With LAK, we obtain for AsCl2GeK (space group P-6m2, no. 187) a cell volume of 146.3 Å³ and a number of formula units Z of 1.